First-principles data

Formula  Symmetry  Functional  Result
tetragonal Sc-Zr-Ag compound ScZrAg$_4$  P4/mmm, tetragonal  DFT-r2SCAN  conventional cell volume (Z = 1) 112.3 Å³; volume per atom 18.71 Å³
orthorhombic scandium zirconium germanide (ScZrGe$_4$)  Amm2, orthorhombic  DFT-PBEsol  conventional cell volume (12 atoms) 212.4 Å³
tetragonal La-Ir-In compound LaIr$_2$In$_2$  I4/mmm, tetragonal  r2SCAN+SOC  conventional cell volume (10 atoms) 222.1 Å³
rhombohedral Mo$_2$Si$_5$C$_7$  R3m, rhombohedral  GFN1-xTB (tight binding)  conventional cell volume (hexagonal axes, Z = 3) 507.5 Å³
trigonal lanthanum aluminum antimonide (LaAl$_2$Sb$_2$)  P-3m1, trigonal  DFT-PBE  conventional cell volume (5 atoms) 137.8 Å³
orthorhombic cobalt palladium fluoride (CoPdF$_4$)  Cmmm, orthorhombic  CHGNet 0.3.0 (machine-learned potential)  conventional cell volume (12 atoms) 158.9 Å³
monoclinic ordered Ga$_{0.5}$In$_{0.5}$Sb  Cm, monoclinic  PET-MAD-S 1.6 (machine-learned potential)  conventional cell volume 205.6 Å³; number of atoms in the cell 8
GePbSi2C3Sn  Pm  MACE-MPA-0 (machine-learned potential)  conventional cell volume 129.5 Å³; number of formula units Z 1
monoclinic ordered Si$_{2.5}$Ge$_{0.5}$N$_4$  Pm, monoclinic  PET-MAD-S 1.6 (machine-learned potential)  conventional cell volume 149.8 Å³; number of atoms in the cell 14
orthorhombic gold tin antimonide (Au$_3$SnSb$_2$)  Fmmm, orthorhombic  MACE-MPA-0 (machine-learned potential)  conventional cell volume (24 atoms) 576.6 Å³
KLiVF6  P312  DFT-PBEsol  conventional cell volume 118.2 Å³; number of atoms in the cell 9
rhombohedral Po$_3$Sb$_2$  R-3m, rhombohedral  rev-vdW-DF2  conventional cell volume (hexagonal axes) 521.8 Å³; number of formula units Z 3